First-principles data

r²SCAN with HSE06 band edges predicts that a Zn-on-Cu substitution (ZnCu) in Cu₃AgO₂ in R3̄m (remark: further charges may be stable) has a 0–0 transition energy for hole capture starting from charge state 0 of 1.34 eV, a lattice relaxation energy for hole capture by the 0 charge state of 0.12 eV, an average phonon energy for hole capture in charge state 0 of 41 meV, a classical activation energy for non-radiative capture of a hole by the defect with charge 0 of 3.18 eV, a peak photon energy emitted if hole capture by the 0 charge state is radiative of 1.22 eV and a spectral width of the emission at T = 300 K (h⁺ capture, initial q = 0) of 0.20 eV.

r²SCAN with HSE06 band edges predicts that a Li-on-Sr substitution (LiSr) in strontium nitride fluoride (Sr₂NF) in Fd3̄m (remark: further charges may be stable) has a zero-phonon line energy E_ZPL for capture of an electron by the defect with charge 0 of 1.69 eV, a Franck–Condon shift for electron capture at charge 0 of 0.57 eV, a mean phonon energy ħω for electron capture at q = 0 of 43 meV, a S (Huang–Rhys, lower bound) for e⁻ capture at q = 0 of 13.3, a classical electron capture barrier for charge state 0 of 0.54 eV and a peak emission energy E_em for electron capture at charge 0 (if radiative) of 1.11 eV.

r²SCAN with HSE06 band edges gives a Li-on-Zn substitution (LiZn) in Au₂ZnF₈ in P2₁/c (remark: further charges may be stable) a zero-phonon line energy E_ZPL for capture of an electron by the defect with charge 0 of 2.43 eV, a Franck–Condon shift for electron capture at charge 0 of 0.71 eV, a mean phonon energy ħω for electron capture at q = 0 of 57 meV, a S (Huang–Rhys, lower bound) for e⁻ capture at q = 0 of 12.3, a classical electron capture barrier for charge state 0 of 1.06 eV and a peak emission energy E_em for electron capture at charge 0 (if radiative) of 1.73 eV.

r²SCAN+rVV10 with HSE06 band edges predicts that a F-on-Se substitution (FSe) in Zn₃CdSe₄ in Amm2 (Wyckoff site 2b, x = 0.5, y = 0, z = 0.86) has a 0–0 transition energy for hole capture starting from charge state -1 of 1.44 eV, a lattice relaxation energy for hole capture by the -1 charge state of 0.47 eV, an average phonon energy for hole capture in charge state -1 of 20 meV, a lower bound to the Huang-Rhys S factor for hole capture at a centre in charge state -1 of 23.7, a classical activation energy for non-radiative capture of a hole by the defect with charge -1 of 0.50 eV and a peak photon energy emitted if hole capture by the -1 charge state is radiative of 0.97 eV.

r²SCAN+rVV10 with HSE06 band edges gives interstitial H in Te2SO7 in Pmn21 a 0–0 transition energy for hole capture starting from charge state -1 of 3.22 eV, a lattice relaxation energy for hole capture by the -1 charge state of 1.53 eV, an average phonon energy for hole capture in charge state -1 of 101 meV, a classical activation energy for non-radiative capture of a hole by the defect with charge -1 of 0.47 eV, a peak photon energy emitted if hole capture by the -1 charge state is radiative of 1.70 eV and a spectral width of the emission at T = 300 K (h⁺ capture, initial q = -1) of 0.95 eV.

r²SCAN with HSE06 band edges gives N on O's site in wolframite-type ScNbO4 in P2/c (site 4g at 0.28 0.39 0.06) (remark: further charges may be stable) a zero-phonon line energy E_ZPL for capture of an electron by the defect with charge 0 of 3.06 eV.

r²SCAN+rVV10 with HSE06 band edges gives the As vacancy (VAs) in InCdAsS in R3m (remark: further charges may be stable) a 0–0 transition energy for hole capture starting from charge state 0 of 0.63 eV, a lattice relaxation energy for hole capture by the 0 charge state of 0.42 eV, an average phonon energy for hole capture in charge state 0 of 12 meV, a lower bound to the Huang-Rhys S factor for hole capture at a centre in charge state 0 of 34.7 and a classical activation energy for non-radiative capture of a hole by the defect with charge 0 of 0.02 eV.

r²SCAN with HSE06 band edges predicts that a Cl-on-O substitution (ClO) in La₃SbO₃ in C2/m (4i site at (0.06, 0, 0.2)) has a zero-phonon line energy E_ZPL for capture of an electron by the defect with charge +1 of 0.86 eV, a Franck–Condon shift for electron capture at charge +1 of 0.56 eV, a mean phonon energy ħω for electron capture at q = +1 of 20 meV, a S (Huang–Rhys, lower bound) for e⁻ capture at q = +1 of 27.8 and a classical electron capture barrier for charge state +1 of 0.04 eV.

r²SCAN with HSE06 band edges predicts that Sr on In's site in brownmillerite Sr2In2O5 in Ima2 (site 4b at 0.25 0.56 0.03) (remark: further charges may be stable) has a zero-phonon line energy E_ZPL for capture of an electron by the defect with charge 0 of 1.66 eV, a Franck–Condon shift for electron capture at charge 0 of 1.24 eV, a mean phonon energy ħω for electron capture at q = 0 of 46 meV, a S (Huang–Rhys, lower bound) for e⁻ capture at q = 0 of 26.8 and a classical electron capture barrier for charge state 0 of 0.04 eV.

r²SCAN with HSE06 band edges predicts that the O vacancy (VO) in HfCaSiO₅ in C2/c (4e (0, 0.09, 0.25)) (remark: further charges may be stable) has a 0–0 transition energy for hole capture starting from charge state +1 of 4.01 eV, an average phonon energy for hole capture in charge state +1 of 58 meV and a peak photon energy emitted if hole capture by the +1 charge state is radiative of 2.64 eV.

r²SCAN with HSE06 band edges predicts that a K-on-Ba substitution (KBa) in beta-K2SO4-type barium orthosilicate (crystallographic site 4c, frac. coords. [0.34, 0.25, 0.92]) (remark: further charges may be stable) has a zero-phonon line energy E_ZPL for capture of an electron by the defect with charge 0 of 5.30 eV, a Franck–Condon shift for electron capture at charge 0 of 1.24 eV, a mean phonon energy ħω for electron capture at q = 0 of 60 meV, a S (Huang–Rhys, lower bound) for e⁻ capture at q = 0 of 20.8, a classical electron capture barrier for charge state 0 of 3.32 eV and a peak emission energy E_em for electron capture at charge 0 (if radiative) of 4.06 eV.

r²SCAN with HSE06 band edges gives an interstitial Li atom (Liᵢ) in yttrium trifluoride (YF₃) in P6₃/m (remark: further charges may be stable) a 0–0 transition energy for hole capture starting from charge state 0 of 8.78 eV, a lattice relaxation energy for hole capture by the 0 charge state of 1.68 eV, an average phonon energy for hole capture in charge state 0 of 45 meV, a lower bound to the Huang-Rhys S factor for hole capture at a centre in charge state 0 of 37.2, a classical activation energy for non-radiative capture of a hole by the defect with charge 0 of 7.50 eV and a peak photon energy emitted if hole capture by the 0 charge state is radiative of 7.10 eV.

r²SCAN+rVV10 with HSE06 band edges gives As on Se's site in CsGaSe3 in P21/c (site 4e at 0.05 0.68 0.86) a zero-phonon line energy E_ZPL for capture of an electron by the defect with charge 0 of 1.83 eV, a Franck–Condon shift for electron capture at charge 0 of 1.07 eV, a mean phonon energy ħω for electron capture at q = 0 of 13 meV, a S (Huang–Rhys, lower bound) for e⁻ capture at q = 0 of 85.1, a classical electron capture barrier for charge state 0 of 0.13 eV and a peak emission energy E_em for electron capture at charge 0 (if radiative) of 0.76 eV.

r²SCAN with HSE06 band edges predicts that N on O's site in Pb2B2O5 in P1 (site 1a at 0.3 0.27 0.84) has a zero-phonon line energy E_ZPL for capture of an electron by the defect with charge 0 of 2.08 eV, a Franck–Condon shift for electron capture at charge 0 of 1.16 eV, a mean phonon energy ħω for electron capture at q = 0 of 72 meV, a classical electron capture barrier for charge state 0 of 0.18 eV, a peak emission energy E_em for electron capture at charge 0 (if radiative) of 0.92 eV and an emission FWHM at 300 K for electron capture in charge state 0 of 0.72 eV.

r²SCAN with HSE06 band edges gives an interstitial H atom (Hᵢ) in B1 calcium sulphide a 0–0 transition energy for hole capture starting from charge state -1 of 1.80 eV, a lattice relaxation energy for hole capture by the -1 charge state of 0.83 eV, an average phonon energy for hole capture in charge state -1 of 31 meV, a lower bound to the Huang-Rhys S factor for hole capture at a centre in charge state -1 of 27.1, a classical activation energy for non-radiative capture of a hole by the defect with charge -1 of 0.28 eV and a peak photon energy emitted if hole capture by the -1 charge state is radiative of 0.97 eV.

r²SCAN with HSE06 band edges predicts that a Mg-on-Ga substitution (MgGa) in Ga₄CaBaO₈ in Imm2 has a zero-phonon line energy E_ZPL for capture of an electron by the defect with charge 0 of 3.25 eV, a Franck–Condon shift for electron capture at charge 0 of 1.55 eV, a mean phonon energy ħω for electron capture at q = 0 of 47 meV, a S (Huang–Rhys, lower bound) for e⁻ capture at q = 0 of 33.2, a classical electron capture barrier for charge state 0 of 0.46 eV and a peak emission energy E_em for electron capture at charge 0 (if radiative) of 1.70 eV.

r²SCAN with HSE06 band edges gives Li on Mg's site in bridgmanite (MgSiO3) in Pnma (remark: further charges may be stable) a zero-phonon line energy E_ZPL for capture of an electron by the defect with charge 0 of 6.47 eV, a Franck–Condon shift for electron capture at charge 0 of 1.53 eV, a mean phonon energy ħω for electron capture at q = 0 of 80 meV, a S (Huang–Rhys, lower bound) for e⁻ capture at q = 0 of 19.0, a classical electron capture barrier for charge state 0 of 4.00 eV and a peak emission energy E_em for electron capture at charge 0 (if radiative) of 4.94 eV.

r²SCAN with HSE06 band edges gives the Ba vacancy (VBa) in SrBa₃Sb₂O₉ in P1̄ (2i site at (0.36, 0.68, 0.6)) a zero-phonon line energy E_ZPL for capture of an electron by the defect with charge -1 of 3.61 eV, a Franck–Condon shift for electron capture at charge -1 of 1.64 eV, a mean phonon energy ħω for electron capture at q = -1 of 53 meV, a classical electron capture barrier for charge state -1 of 0.59 eV, a peak emission energy E_em for electron capture at charge -1 (if radiative) of 1.97 eV and an emission FWHM at 300 K for electron capture in charge state -1 of 0.79 eV.

r²SCAN with HSE06 band edges gives the Nb vacancy (VNb) in Nb₁₃CuO₃₃ in C2/m (4i site at (0.14, 0, 0.97)) (remark: By its imaginary polar vibration the perfect crystal would distort at 0 K, and these numbers are for the undistorted form) a 0–0 transition energy for hole capture starting from charge state -5 of 1.36 eV and a classical activation energy for non-radiative capture of a hole by the defect with charge -5 of 0.12 eV.

r²SCAN with HSE06 band edges gives the Ca vacancy (VCa) in Ga₂Ca₃N₄ in C2/c (4e (0, 0.1, 0.25)) a zero-phonon line energy E_ZPL for capture of an electron by the defect with charge -1 of 2.77 eV, a Franck–Condon shift for electron capture at charge -1 of 0.54 eV, a mean phonon energy ħω for electron capture at q = -1 of 51 meV, a S (Huang–Rhys, lower bound) for e⁻ capture at q = -1 of 10.6, a classical electron capture barrier for charge state -1 of 2.28 eV and a peak emission energy E_em for electron capture at charge -1 (if radiative) of 2.23 eV.

r²SCAN+rVV10 with HSE06 band edges gives a Se-on-As antisite defect (SeAs) in As₂SeS₂ in P2₁/c (4e (0.05, 0.13, 0.28)) a 0–0 transition energy for hole capture starting from charge state 0 of 1.02 eV, a lattice relaxation energy for hole capture by the 0 charge state of 0.62 eV, an average phonon energy for hole capture in charge state 0 of 11 meV, a lower bound to the Huang-Rhys S factor for hole capture at a centre in charge state 0 of 54.6 and a classical activation energy for non-radiative capture of a hole by the defect with charge 0 of 0.06 eV.

r²SCAN with HSE06 band edges gives a Si-on-B substitution (SiB) in silver metaborate (AgBO₂) in Cc a zero-phonon line energy E_ZPL for capture of an electron by the defect with charge 0 of 1.58 eV, a Franck–Condon shift for electron capture at charge 0 of 1.02 eV, a mean phonon energy ħω for electron capture at q = 0 of 48 meV and a classical electron capture barrier for charge state 0 of 0.08 eV.

r²SCAN with HSE06 band edges gives a Mg-on-Y substitution (MgY) in Y₃LuO₆ in C2 (crystallographic site 4c, frac. coords. [0.0, 0.28, 0.25]) a zero-phonon line energy E_ZPL for capture of an electron by the defect with charge 0 of 4.54 eV, a Franck–Condon shift for electron capture at charge 0 of 1.04 eV, a mean phonon energy ħω for electron capture at q = 0 of 49 meV, a S (Huang–Rhys, lower bound) for e⁻ capture at q = 0 of 21.3, a classical electron capture barrier for charge state 0 of 2.94 eV and a peak emission energy E_em for electron capture at charge 0 (if radiative) of 3.50 eV.

r²SCAN+rVV10 with HSE06 band edges gives a Sb-on-Sn substitution (SbSn) in Sn₂Mg₂As₃P in C2 a 0–0 transition energy for hole capture starting from charge state 0 of 1.21 eV, a lattice relaxation energy for hole capture by the 0 charge state of 0.21 eV, an average phonon energy for hole capture in charge state 0 of 26 meV, a lower bound to the Huang-Rhys S factor for hole capture at a centre in charge state 0 of 8.1, a classical activation energy for non-radiative capture of a hole by the defect with charge 0 of 1.21 eV and a peak photon energy emitted if hole capture by the 0 charge state is radiative of 1.00 eV.